Al3 Ge2 La3 Pd1 in P-62m
functional: DFT-PBE
total spin moment per formula unit: 0.00 μB

cuprous iodide (CuI) in R3m
functional: DFT-r2SCAN
total spin moment per formula unit: 0.00 μB

Cd3 Cu1 In1 S5 in C2
functional: DFT-r2SCAN
total spin moment per formula unit: 0.00 μB

Fe1 Na1 O6 Y2 in R-3
functional: WC+U
remark: another spin order may be lower
total spin moment per formula unit: 3.0 μB